{"formula": "CuFeAlO4", "sg": "P21", "xc": "r2SCAN+U", "calculated smallest direct band-gap energy Eg,dir [eV]": 0.94}
{"formula": "HgScAu₂Si₂", "sg": "P-6m2", "case": "+3% (0001) biaxial strain", "xc": "HSE06", "frequency of the lowest Γ-point optical mode (negative values denote imaginary frequencies) [cm-1]": 54.36}
{"formula": "Ta2NiAl", "sg": "P4mm", "xc": "r2SCAN", "Im ε_inter at ħω = 0.5 eV": 66, "Im ε_inter at ħω = 0.75 eV": 58, "Im ε_inter at ħω = 1 eV": 40, "Im ε_inter at ħω = 1.25 eV": 35, "Im ε_inter at ħω = 1.5 eV": 28, "Im ε_inter at ħω = 2 eV": 22}
{"formula": "(01-12) ZnPtF₆ surface", "sg": "R-3", "case": "outermost layer half a plane of F, subsurface 2 F and ZnPt, from the bulk band edges", "xc": "HSE06", "conduction band minimum below the vacuum level [eV]": 5.98}
{"formula": "GaP–Al₀.₁₂₅Ga₀.₈₇₅P heterointerface (substrate: Al₀.₁₂₅Ga₀.₈₇₅P(001))", "xc": "HSE06 with spin–orbit coupling", "conduction band offset Ec(Al₀.₁₂₅Ga₀.₈₇₅P) − Ec(GaP) [eV]": -0.048, "valence band offset Ev(GaP) − Ev(Al₀.₁₂₅Ga₀.₈₇₅P) [eV]": 0.079, "calculated bandgap of GaP [eV]": 2.208, "calculated bandgap of Al₀.₁₂₅Ga₀.₈₇₅P [eV]": 2.239}
{"formula": "C₁₀H₁₃ClN₃O₃P", "sg": "P-1", "xc": "r2SCAN+rVV10 shifted to the HSE06 gap", "direct absorption edge (α = 1 μm⁻¹) [eV]": 4.16, "calculated absorption onset energy minus bandgap [eV]": 0.02, "direct absorption edge (α = 10 μm⁻¹) [eV]": 4.26, "α_dir(589 nm) [per μm]": 0.00, "ideal solar cell efficiency η (thickness L = 0.5 μm, direct absorption) [%]": 0.0}
{"formula": "Pb2NdAl3O8", "sg": "Pn-3m", "case": "at 300 K", "xc": "r2SCAN", "percentage ratio of third-order to harmonic forces under classical thermal sampling": 15, "100 × τ_4ph⁻¹/τ_total⁻¹ for heat-carrying modes": 14, "tunnelling contribution as a percentage of thermal conductivity": 53}
{"formula": "Cu₂MgSiTe₃S", "sg": "Cm", "xc": "r2SCAN+rVV10", "average on-site IFC (Cu) [N/m]": 66, "average on-site IFC (Mg) [N/m]": 81, "average on-site IFC (Si) [N/m]": 197, "average on-site IFC (Te) [N/m]": 131, "average on-site IFC (S) [N/m]": 149}
{"formula": "NiSi₀.₅Ge₀.₅(10-1)//Si₀.₅Ge₀.₅(111) interface, Ti on Ni site", "case": "1.88×10¹⁴ atoms/cm²", "xc": "r2SCAN", "remark": "a lone dopant may differ; an idealized interface; this method failed its lab check", "electron injection barrier at the contact [eV]": 0.53, "p-type Schottky barrier height [eV]": 0.07}
{"formula": "Li₂TlCrF₆", "sg": "C2/c", "xc": "r2SCAN+U", "Cr magnetic moment [μB]": 2.40}
{"formula": "BaPt₂Al", "sg": "Pmmn", "xc": "r2SCAN", "K0 [GPa]": 68}
{"formula": "CoCu₃Be₄", "sg": "P4/mmm", "xc": "r2SCAN", "mean atomic volume [Å^3/atom]": 9.3}